DFT results

r2SCAN predicts that rhombohedral Hf2AlN [R-3m] has a unit cell volume (hexagonal axes, Z = 3) of 187.2 Å³.

PBEsol gives CdBiO2Br [P21/m] a conventional cell volume (Z = 2) of 199.0 Å³ and a volume per atom of 19.90 Å³.

PBEsol gives Ge a volume of the conventional unit cell of 187.9 Å³ and a number of atoms in the cell of 8.

r2SCAN predicts that K3Ag2O4 [C2/m] has a unit-cell volume of 354.8 Å³ and a number of formula units Z of 2.

r2SCAN gives tetragonal Pd5Sn7 [I4mm] a cell volume V of 505.9 Å³ and a number of atoms in the cell of 24.

SevenNet-l3i5 (machine-learned potential) predicts that tetragonal YbCu2Si2 [I4/mmm] has a conventional cell volume (10 atoms) of 159.7 Å³.

SOGGA gives monoclinic NbAsP [C2/m] a cell volume (12 atoms) of 198.5 Å³ and a volume per atom of 16.54 Å³.

rVV10 gives monoclinic Pd2SeS3 [P21] a volume of the unit cell (12 atoms) of 245.6 Å³.

PET-OMat-S+D3(BJ) (machine-learned potential) predicts that orthorhombic InB5N3P3 [Amm2] has a cell volume V (24 atoms) of 318.1 Å³.

r2SCAN+D4 gives tetragonal ThTeF2 [I-4m2] a volume of the conventional unit cell (Z = 2) of 187.4 Å³ and a volume per atom of 23.42 Å³.

r2SCAN+D4 predicts that triclinic NbO2Br2 [P-1] has a unit cell volume of 205.9 Å³, a number of formula units Z of 2 and a volume per atom of 20.59 Å³.

PBEsol predicts that tetragonal BaSr2Cd [I4/mmm] has a unit cell volume (Z = 4) of 698.1 Å³.

r2SCAN predicts that hexagonal Al4GeC4 [P63mc] has a unit-cell volume (Z = 2) of 208.6 Å³.

EAM (force field) gives orthorhombic Pt3NiCu8 [Pmmm] a volume of the conventional unit cell of 141.2 Å³ and a number of formula units Z of 1.

r2SCAN+rVV10 gives tetragonal MgHgCd2Te4 [I-42m] a unit cell volume (16 atoms) of 549.0 Å³ and a volume per atom of 34.31 Å³.

r2SCAN+rVV10 gives monoclinic LiAlHO [Cm] a unit-cell volume of 1312 Å³ and a number of formula units Z of 36.

r2SCAN predicts that tetragonal FeRuAl2 [I4/mmm] has a cell volume V of 104.5 Å³ and a number of atoms in the cell of 8.

r2SCAN+rVV10 gives rhombohedral CaPuCl6 [R-3] a cell volume (hexagonal axes, Z = 3) of 671.5 Å³ and a volume per atom of 27.98 Å³.

r2SCAN+rVV10 predicts that Zn4As2Se [C2] has a conventional cell volume of 2326 Å³, a number of formula units Z of 16 and a volume per atom of 20.77 Å³.

r2SCAN predicts that tetragonal CaMnNiP2 [I-4m2] has a cell volume (10 atoms) of 152.4 Å³.

PET-OMat-S (machine-learned potential) predicts that tetragonal Fe5Zn4Si [P4/mmm] has a volume of the unit cell (Z = 1) of 122.9 Å³ and a volume per atom of 12.29 Å³.

r2SCAN gives Y6AgAl2 [Immm] a cell volume V (36 atoms) of 1004 Å³.

PBE gives orthorhombic TaNbP2 [Pmc21] a volume of the unit cell of 147.0 Å³, a number of formula units Z of 2 and a volume per atom of 18.37 Å³.

r2SCAN gives trigonal KFe4GaO8 [P3] a cell volume V (Z = 1) of 168.4 Å³ and a volume per atom of 12.03 Å³.

r2SCAN+rVV10 predicts that orthorhombic Cu2(SeO4)F2 [Ccce] has a unit cell volume (36 atoms) of 445.7 Å³.

r2SCAN gives SrNbNiAs2 [I-4m2] a unit cell volume of 208.4 Å³ and a number of formula units Z of 2.

PBEsol predicts that elpasolite Cs2KInF6 [Fm-3m] has a unit-cell volume of 788.4 Å³, a number of formula units Z of 4 and a volume per atom of 19.71 Å³.

Stillinger-Weber (force field) predicts that Zn3SeTe2 [I-4m2] has a volume of the unit cell (Z = 2) of 318.0 Å³.

r2SCAN gives tetragonal Zr4Cu4SiGe3As4 [I-42m] a cell volume (32 atoms) of 529.5 Å³.

r2SCAN gives KAl(CO3)2 [R-3] a unit cell volume (hexagonal axes) of 341.4 Å³, a number of atoms in the cell of 30 and a volume per atom of 11.38 Å³.

PET-OMat-S (machine-learned potential) gives trigonal NiAgCu2 [P3m1] a conventional cell volume of 52.42 Å³ and a number of atoms in the cell of 4.

PBE gives cubic NiAs2 [Fm-3m] a volume of the unit cell of 201.8 Å³ and a number of formula units Z of 4.